Simulation summary

magnesium orthosilicate (Mg2SiO4) (space group Fddd) | r²SCAN | electric field gradient (EFG) Vzz at oxygen nuclei: 3.77 ×10²¹ V/m² | electric field gradient asymmetry η at the oxygen nucleus: 0.96 | magnitude of the O quadrupole coupling constant: 2.33 MHz | maximum oxygen nuclear quadrupole resonance (NQR) frequency: 0.621 MHz
LaMg4Zn (space group P-62m) | r²SCAN | electric field gradient (EFG) Vzz at lanthanum nuclei: -7.25 ×10²¹ V/m² | electric field gradient asymmetry η at the lanthanum nucleus: 0.47 | magnitude of the La quadrupole coupling constant: 36.1 MHz | maximum lanthanum nuclear quadrupole resonance (NQR) frequency: 7.56 MHz
TiNi2Au (space group Pmmn) | r²SCAN | electric field gradient (EFG) Vzz at titanium nuclei: 1.25 ×10²¹ V/m² | electric field gradient asymmetry η at the titanium nucleus: 0.04 | magnitude of the Ti quadrupole coupling constant: 7.46 MHz | maximum titanium nuclear quadrupole resonance (NQR) frequency: 1.60 MHz | electric field gradient (EFG) Vzz at nickel nuclei: 1.36 ×10²¹ V/m² | electric field gradient asymmetry η at the nickel nucleus: 0.13
K2AgPSe4 (space group Fddd) | r²SCAN+rVV10 | electric field gradient (EFG) Vzz at phosphorus nuclei: 0.111 ×10²¹ V/m² | electric field gradient asymmetry η at the phosphorus nucleus: 0.18 | electric field gradient (EFG) Vzz at selenium nuclei: 45.8 ×10²¹ V/m² | electric field gradient asymmetry η at the selenium nucleus: 0.32
cesium zinc phosphate (CsZnPO4) (space group Pnma) | r²SCAN | electric field gradient (EFG) Vzz at cesium nuclei: 3.63 ×10²¹ V/m² | electric field gradient asymmetry η at the cesium nucleus: 0.21 | magnitude of the Cs quadrupole coupling constant: 0.301 MHz | maximum cesium nuclear quadrupole resonance (NQR) frequency: 0.064 MHz | electric field gradient (EFG) Vzz at zinc nuclei: 1.99 ×10²¹ V/m² | electric field gradient asymmetry η at the zinc nucleus: 0.23
Ag2SbPS4 (space group Cm) | r²SCAN | electric field gradient (EFG) Vzz at antimony nuclei: -22.4 ×10²¹ V/m² | electric field gradient asymmetry η at the antimony nucleus: 0.14 | magnitude of the Sb quadrupole coupling constant: 294 MHz | maximum antimony nuclear quadrupole resonance (NQR) frequency: 87.9 MHz
MnVTe4 (space group P2/m) | r²SCAN+rVV10 | electric field gradient (EFG) Vzz at manganese nuclei: 1.54 ×10²¹ V/m² | electric field gradient asymmetry η at the manganese nucleus: 0.72 | magnitude of the Mn quadrupole coupling constant: 12.3 MHz | maximum manganese nuclear quadrupole resonance (NQR) frequency: 3.41 MHz | electric field gradient (EFG) Vzz at vanadium nuclei: 3.74 ×10²¹ V/m² | electric field gradient asymmetry η at the vanadium nucleus: 0.73
Rb3Tl3BaI8 (space group R-3m) | r²SCAN+rVV10 | electric field gradient (EFG) Vzz at rubidium nuclei: -1.08 ×10²¹ V/m² | electric field gradient asymmetry η at the rubidium nucleus: 0.17 | magnitude of the Rb quadrupole coupling constant: 3.48 MHz | maximum rubidium nuclear quadrupole resonance (NQR) frequency: 1.75 MHz | electric field gradient (EFG) Vzz at thallium nuclei: -0.93 ×10²¹ V/m² | electric field gradient asymmetry η at the thallium nucleus: 0.82
wattersite Hg5CrO6 | r²SCAN+U | electric field gradient (EFG) Vzz at chromium nuclei: -0.92 ×10²¹ V/m² | electric field gradient asymmetry η at the chromium nucleus: 0.64 | magnitude of the Cr quadrupole coupling constant: 3.35 MHz | maximum chromium nuclear quadrupole resonance (NQR) frequency: 1.78 MHz
AgScGeS3 (space group Pnma) | r²SCAN | electric field gradient (EFG) Vzz at silver nuclei: -14.4 ×10²¹ V/m² | electric field gradient asymmetry η at the silver nucleus: 0.17 | electric field gradient (EFG) Vzz at scandium nuclei: -3.12 ×10²¹ V/m² | electric field gradient asymmetry η at the scandium nucleus: 0.80 | magnitude of the Sc quadrupole coupling constant: 16.6 MHz | maximum scandium nuclear quadrupole resonance (NQR) frequency: 3.32 MHz
Ca8Pt2Si (space group Cm) | r²SCAN | electric field gradient (EFG) Vzz at silicon nuclei: 3.52 ×10²¹ V/m² | electric field gradient asymmetry η at the silicon nucleus: 0.42
Ba2InGa2 (space group C2/c) | r²SCAN | electric field gradient (EFG) Vzz at barium nuclei: 10.2 ×10²¹ V/m² | electric field gradient asymmetry η at the barium nucleus: 0.61 | magnitude of the Ba quadrupole coupling constant: 58.2 MHz | maximum barium nuclear quadrupole resonance (NQR) frequency: 30.9 MHz | electric field gradient (EFG) Vzz at indium nuclei: 8.41 ×10²¹ V/m² | electric field gradient asymmetry η at the indium nucleus: 0.38